{"compound": "Nb3Cr2In", "space_group": "Pm, monoclinic", "method": "r2SCAN meta-GGA", "net magnetic moment [μB per formula unit]": 0.00}
{"compound": "TlCoTe2", "space_group": "P-3m1, trigonal", "method": "r²SCAN+rVV10", "magnetic moment [μB per formula unit]": 0.00}
{"compound": "Pr2Rh3Si", "space_group": "R-3m, rhombohedral", "method": "r2SCAN meta-GGA", "remark": "4f moments left out", "magnetic moment per formula unit [μB]": 0.00}
{"compound": "RbWF7", "space_group": "R3, rhombohedral", "method": "r2SCAN meta-GGA", "net moment [μB per formula unit]": 0.00}
{"compound": "LaAl11SiO17N2", "space_group": "Cmc21", "method": "r2SCAN meta-GGA", "net magnetic moment per formula unit [μB]": 0.00}
{"compound": "Cd3Zn12VSe16", "space_group": "R3m", "method": "r2SCAN meta-GGA", "remark": "the magnetic order is undecided", "total magnetic moment [μB per formula unit]": 3.00}
{"compound": "MgAl2S4", "space_group": "R-3m, rhombohedral", "method": "rev-vdW-DF2", "net moment [μB/formula unit]": 0.00}
{"compound": "NaAlTe2", "space_group": "I4/mcm, tetragonal", "method": "r²SCAN+rVV10", "magnetic moment [μB/formula unit]": 0.00}
{"compound": "YbPt2Si2", "space_group": "I4/mmm, tetragonal", "method": "r2SCAN meta-GGA", "net moment per formula unit [μB]": 0.00}
{"compound": "MgMn3Te4", "space_group": "P-43m, cubic", "method": "r2SCAN meta-GGA", "remark": "not the ground state", "magnetic moment [μB/formula unit]": 15.00}
{"compound": "Zr2Nb2Rh", "space_group": "I4/mmm, tetragonal", "method": "GGA-PBEsol", "total magnetic moment per formula unit [μB]": 0.00}
{"compound": "Co4Pd2PtMn2", "space_group": "C2/m, monoclinic", "method": "GGA-PBEsol", "remark": "another spin order may be lower", "total magnetic moment per formula unit [μB]": 14.54}
{"compound": "VRuSb", "space_group": "I4mm, tetragonal", "method": "r²SCAN+rVV10", "net moment [μB/formula unit]": 0.00}
{"compound": "KCoMn2O6", "space_group": "C2/m", "method": "r²SCAN+U", "total magnetic moment per formula unit [μB]": 6.0}
{"compound": "MnRu8Pt2Pd", "space_group": "Amm2, orthorhombic", "method": "r²SCAN+rVV10", "remark": "not the ground state", "total spin moment [μB per formula unit]": 2.85}
{"compound": "Mg3TeO6", "space_group": "R-3, rhombohedral", "method": "HSE06 hybrid DFT", "net moment [μB per formula unit]": 0.00}